First-principles data

Formula, Symmetry, Case, Method, Result
Sr5CaO6, C2/m, holes, HSE06 + spin-orbit coupling, Seebeck coefficient at 900 K and a carrier concentration of 1e+18 cm⁻³ 863 μV K⁻¹; Seebeck coefficient at 900 K and a carrier concentration of 1e+19 cm⁻³ 664 μV K⁻¹; Seebeck coefficient at 900 K and a carrier concentration of 1e+20 cm⁻³ 466 μV K⁻¹; Seebeck coefficient at 900 K and a carrier concentration of 1e+21 cm⁻³ 272 μV K⁻¹
MoO₅Te, Cc, -, r²SCAN, calculated minimum direct band gap 2.43 eV; calculated band gap in the presence of spin-orbit coupling 2.38 eV
Sr2CeCrO6, P21/c, -, r2SCAN+U, first-neighbor distance r(Cr–O) 1.90 Å; first-neighbor distance r(Ce–O) 2.18 Å; first-neighbor distance r(Sr–O) 2.55 Å
Nb₂Ta₂C₃, C2/m, -, r²SCAN, elastic shear modulus 157 GPa; Young modulus 393 GPa